First-principles data

Mn2Te3Se [#6]; r²SCAN+rVV10 (remark: metallic, and in good metals electrons carry most of the heat); ratio of bulk to shear moduli (K/G) 2.39; longitudinal speed of sound 2.99 km/s; transverse elastic wave velocity vt 1.55 km/s; mean sound velocity vm 1.73 km/s; TD 177 K; minimum lattice thermal conductivity 0.40 W/m-K